{"formula": "BeNi2Si2", "sg": "P-3m1, No. 164", "case": "hydrogen interstitial", "xc": "r2SCAN meta-GGA", "H binding energy (one added atom) [eV]": -1.31, "relaxation volume of one H interstitial [Å³]": 2.7, "net cell magnetic moment change ΔM for one added H atom [μ_B]": 0.00}